Simulation summary

Calculations on tetragonal red lead with PBE yield a unit cell volume of 553.8 Å³, a number of formula units Z of 4 and a volume per atom of 19.78 Å³. Calculations on tetragonal Fe5GaGe2 in I4/mmm, No. 139 with r2SCAN yield a unit cell volume of 205.8 Å³ and a number of atoms in the cell of 16. Calculations on rhombohedral BaAl2GeO6 in R-3, No. 148 with PBEsol yield a volume of the unit cell (hexagonal axes, 30 atoms) of 392.6 Å³ and a volume per atom of 13.09 Å³. Calculations on triclinic germanium selenide in P-1, No. 2 with r2SCAN+D3(BJ) yield a unit cell volume of 110.8 Å³, a number of atoms in the cell of 4 and a volume per atom of 27.70 Å³. With PBEsol, we obtain for tetragonal KTaN2 in I-42d, No. 122 a volume of the conventional unit cell (16 atoms) of 289.9 Å³. Calculations on Nb3VB4 in Pc with HSE06 yield a volume of the conventional unit cell (16 atoms) of 171.3 Å³. Calculations on tetragonal K5Cu10Mg2Sb4Se2F7 in I4/mmm, No. 139 with r2SCAN yield a volume of the conventional unit cell (Z = 2) of 987.0 Å³. With optB86b-vdW, we obtain for YTe3 in Cmcm a unit cell volume of 478.6 Å³, a number of formula units Z of 4 and a volume per atom of 29.91 Å³. With PBEsol, we obtain for PbSiCl6 in Fm-3m a conventional cell volume (32 atoms) of 1023 Å³. With HSE06, we obtain for tetragonal MgSc3Co2 in P4/mmm, No. 123 a volume of the unit cell of 113.7 Å³ and a number of formula units Z of 1. Calculations on hexagonal BeLa2Sb2Te in P-6m2, No. 187 with r2SCAN yield a unit cell volume of 234.0 Å³ and a number of atoms in the cell of 6. Calculations on tetragonal SnSiSe4 in I-4, No. 82 with r2SCAN+rVV10 yield a volume of the conventional unit cell (12 atoms) of 340.1 Å³. With PBE, we obtain for B2 nickel monoaluminide in Pm-3m, No. 221 a conventional cell volume of 24.23 Å³ and a number of atoms in the cell of 2. Calculations on In3Al3As2Sb4 in P3m1 with PET-OMAD-S (machine-learned potential) yield a volume of the conventional unit cell of 355.8 Å³ and a number of formula units Z of 1. Calculations on rhombohedral Ti2NbTa3N6 in R3, No. 146 with PET-OMat-S (machine-learned potential) yield a unit-cell volume (hexagonal axes) of 384.6 Å³ and a number of formula units Z of 3. Calculations on tetragonal Zr3Co2Ag in P4/mmm, No. 123 with EAM (force field) yield a unit-cell volume of 105.3 Å³ and a number of atoms in the cell of 6. Calculations on tetragonal RuPt in P4/mmm, No. 123 with r2SCAN yield a cell volume V (Z = 1) of 28.79 Å³ and a volume per atom of 14.40 Å³. With PBEsol, we obtain for Lu2InGe in Amm2 a conventional cell volume (8 atoms) of 184.1 Å³ and a volume per atom of 23.01 Å³. Calculations on hexagonal MnRhO3 in P6_3/mmc, No. 194 with r2SCAN+U yield a volume of the conventional unit cell of 105.5 Å³ and a number of atoms in the cell of 10. With MACE-MPA-0 (machine-learned potential), we obtain for rhombohedral Ag2TaNbO6 in R3, No. 146 a volume of the conventional unit cell (hexagonal axes) of 380.4 Å³, a number of formula units Z of 3 and a volume per atom of 12.68 Å³. With SevenNet-0 (machine-learned potential), we obtain for trigonal HfZrSO in P3m1, No. 156 a cell volume (4 atoms) of 59.71 Å³ and a volume per atom of 14.93 Å³. Calculations on γ-Cu3Sn with PBE yield a cell volume V of 234.5 Å³, a number of atoms in the cell of 16 and a volume per atom of 14.65 Å³. With r2SCAN+rVV10, we obtain for MgLa2ZrO6 in R-3 a cell volume V (hexagonal axes, 30 atoms) of 391.4 Å³ and a volume per atom of 13.05 Å³. Calculations on alpha-quartz germanium dioxide in P3_221, No. 154 with PBEsol yield a cell volume (Z = 3) of 122.8 Å³.